Computed values

Q: What does r2SCAN + spin-orbit coupling give for Cr2NiPd9 (P4/mmm)?
A: The m_orb(Ni) for M ∥ c is 0.103 μ_B and the m_orb(Ni) for M ∥ a is 0.104 μ_B.

Q: What does r²SCAN give for orthorhombic In3ZrHf2 (Cmmm)?
A: The orbital-resolved DOS at EF for Hf 5d (eV⁻¹ per Hf atom) is 0.88, the orbital-resolved DOS at EF for Zr 4d (eV⁻¹ per Zr atom) is 0.85, the orbital-resolved DOS at EF for In 5s (eV⁻¹ per In atom) is 0.024 and the orbital-resolved DOS at EF for In 5p (eV⁻¹ per In atom) is 0.16.

Q: What does r²SCAN give for cubic Zn2Hg2OF6 (Fd-3m)?
A: The calculated Eg (direct) is 1.33 eV and the calculated energy gap including spin-orbit interaction is 1.15 eV.

Task: estimate the r2SCAN + spin-orbit coupling result for hole-type charge carriers in tetragonal KBrF4 (I4/mcm) (remark: The holes are so heavy that they may hop rather than move in bands, which the calculation assumes).
Answer: thermopower S with 1e+18 carriers/cm³ at 600 K 852 uV/K, thermopower S with 1e+19 carriers/cm³ at 600 K 653 uV/K, thermopower S with 1e+20 carriers/cm³ at 600 K 455 uV/K and thermopower S with 1e+21 carriers/cm³ at 600 K 252 uV/K

Q: What does r²SCAN give for hexagonal Zn2AgCa2P3 (P63/mmc)?
A: The Vzz(Zn) is -0.63 ×10²¹ V/m², the Zn quadrupolar asymmetry parameter ηQ is 0.00, the absolute value of eQV_zz/h at the zinc nucleus is 1.85 MHz and the max. NQR freq. (Zn) is 0.556 MHz.

Task: estimate the r²SCAN result for tetragonal InRh2Fe (P4/mmm) (at 3 GPa).
Answer: atomic volume 14.7 Å³/atom

Q: What does GGA-PBEsol give for orthorhombic Fe4La2AsPN2 (Amm2) (remark: doubtful: it relaxed to a cell whose proportions differ from the given one's by over 8%)?
A: The calculated band gap Eg is 0.00 eV.

Q: What does HSE give for triclinic RuBi6O12 (P-1)?
A: The electron band mass is 1.10 m₀.

Task: estimate the HSE result for hexagonal AlIrU (P-62m) (remark: doubtful: it includes the strain energy of another functional's geometry).
Answer: formation enthalpy -1.02 eV atom⁻¹

Q: What does GGA-PBEsol give for Nb2MnFe3 (P63/mmc) (remark: the magnetic order is undecided)?
A: The net magnetization is 0.17 Bohr magnetons per atom.

Task: estimate the r2SCAN with HSE06 band edges result for the ZrIr3/AlP(001) contact (remark: this method failed its lab check).
Answer: n-SBH 0.72 eV and p-SBH 1.53 eV

Q: What does r2SCAN shifted to the HSE06 gap give for orthorhombic Zn3O2H2F4 (Pnnm)?
A: The long-wavelength refractive index is 1.57, the ε_inf is 2.46, the 589 nm refractive index is 1.58, the double refraction at long wavelengths is 0.021, the 589 nm birefringence is 0.024 and the νd is 73.

Task: estimate the r2SCAN+rVV10 result for monoclinic AuAg2Te2 (C2/m).
Answer: formation enthalpy 0.00 eV atom⁻¹

Task: estimate the r2SCAN+rVV10 result for tetragonal In3BiTe2 (I4/mmm).
Answer: Vzz(Bi) 13.8 ×10²¹ V/m², Bi quadrupolar asymmetry parameter ηQ 0.00, absolute value of eQV_zz/h at the bismuth nucleus 141 MHz and max. NQR freq. (Bi) 23.5 MHz

Task: estimate the PET-OMat-S (machine-learned potential) result for cubic Cu3La3Sb4 (I-43d) (under biaxial strain of -1.5% in the (110) plane).
Answer: energy difference ΔE with respect to the unstrained lattice 5.043 meV per atom and average in-plane normal stress (+ tensile, − compressive) -2.307 GPa

Task: estimate the r2SCAN+U+rVV10 shifted to the HSE06 gap result for trigonal PuInMnCl6 (P-31c).
Answer: n(E ⊥ c) at 589 nm 1.83 and nc(589 nm) 1.80